Ti6C5 (space group C2/m) was studied in r2SCAN meta-GGA, where its percent change in lattice parameter a per 1% change in volume equals 0.35, its percent change in lattice parameter b per 1% change in volume equals 0.34 and its axial strain εc (%) at a volume strain of 1% equals 0.32.